DFT results

SrPd2Bi in Pmmn; PBEsol+DMFT at 600 K with a fixed double counting; proportion of states on the magnetic ions at the poorer edge of the DMFT band gap, defined as 0 if the gap is absent or set by a broad band: 0.00 %
PdGe2 in Pnnm; r2SCAN+DMFT at 600 K with a fixed double counting; proportion of states on the magnetic ions at the poorer edge of the DMFT band gap, defined as 0 if the gap is absent or set by a broad band: 0.00 %